Simulation summary

PET-OMat-S+D3(BJ) (machine-learned potential) predicts that zinc silicate (Zn₂SiO₄) in I4̄2m (remark: without LO-TO splitting) has a highest Γ-point phonon frequency of 883 cm⁻¹.
r2SCAN+rVV10 predicts that potassium bismuth indium iodide (K₂BiInI₆) in R3 (remark: without LO-TO splitting) has a highest Γ-point phonon frequency of 110 cm⁻¹.